DFT results

NaSe2Ta in P63/mmc, temperature: 300, bands: hse06, carriers: holes, doping: 19
functional: perturbation theory (r2SCAN)
electronic dielectric constant supplied to AMSET: 11.2

SSe3Sr4 in R-3m
functional: perturbation theory (r2SCAN)
electronic dielectric constant supplied to AMSET: 4.6

1T-SnSe2 in P-3m1, temperature: 300, bands: hse06, carriers: electrons, doping: 19
functional: perturbation theory (r2SCAN)
electronic dielectric constant supplied to AMSET: 9.2